{"compound": "SrCaCo4N4", "space_group": "I422", "method": "PBEsol", "E_f [eV atom⁻¹]": -0.43}
{"compound": "Ni2W(CN)8", "space_group": "I4/mcm", "method": "r²SCAN", "electron DOS effective mass [m₀]": 2.4, "effective density of states in the conduction band at 300 K [cm⁻³]": 9.6e+19, "energy separation to the next conduction band [eV]": 0.06, "hole effective mass mp* [m₀]": 1.8, "density of states effective mass of holes [m₀]": 1.7, "valence band effective density of states Nv at 300 K [cm⁻³]": 5.4e+19}
{"compound": "MnNbO4", "space_group": "I-4m2", "method": "r²SCAN+U", "Nb quadrupolar coupling constant CQ (absolute value) [MHz]": 33.4, "Nb NQR frequency ν_NQR (highest line) [MHz]": 5.57}
{"compound": "Na2SiO2(OH)2·4H2O", "space_group": "P-1", "system": "holes", "method": "r²SCAN with spin–orbit coupling", "remark": "The holes are so heavy that they may hop rather than move in bands, which the calculation assumes", "thermoelectric power at 300 K and a carrier density of 1e+18 cm⁻³ [uV/K]": 783, "thermoelectric power at 300 K and a carrier density of 1e+19 cm⁻³ [uV/K]": 585, "thermoelectric power at 300 K and a carrier density of 1e+20 cm⁻³ [uV/K]": 386, "thermoelectric power at 300 K and a carrier density of 1e+21 cm⁻³ [uV/K]": 185}
{"compound": "CaTiCu2Ge", "space_group": "I-4m2", "method": "revTPSS", "E_f [eV atom⁻¹]": -0.21}
{"compound": "TiNi6Ga", "space_group": "P4/mmm", "method": "HSE06", "remark": "doubtful: it includes the strain energy of another functional's geometry", "E_f [eV atom⁻¹]": -0.35}
{"compound": "YNiIn6", "space_group": "P4/mmm", "method": "r²SCAN", "CIE L*": 85, "a*": 0.00, "CIE b*": -1, "chroma (C*ab)": 1}
{"compound": "Nb2Ni3Si", "space_group": "R-3m", "method": "r²SCAN", "theoretical energy gap [eV]": 0.00}